Compound	Symmetry	Method	Result
Ra3ZnTe4 (radium zinc telluride)	Pnma, No. 62	r2SCAN+rVV10	cell volume V 1253 Å³; number of formula units Z 4
LaMn2Si2	I4/mmm	vdW-DF-cx	cell volume V 167.0 Å³; number of atoms in the cell 10
Hf2TiSe6 (hafnium titanium selenide)	R-3, No. 148	rVV10	cell volume V (hexagonal axes, Z = 3) 667.1 Å³; volume per atom 24.71 Å³
Y2Cu2O5 (yttrium copper oxide)	C2/m, No. 12	r2SCAN+U	cell volume V 218.9 Å³; number of formula units Z 2